Calculated properties

Within r²SCAN with HSE06's shift, non-crystalline SnO<sub>2</sub>–In<sub>2</sub>O<sub>3</sub>–ZnO (72 mol% SnO<sub>2</sub>, 22 mol% In<sub>2</sub>O<sub>3</sub>, 6.1 mol% ZnO) (remark: a learned potential made the glass) is found to have an optical constant n at 633 nm of 2.101.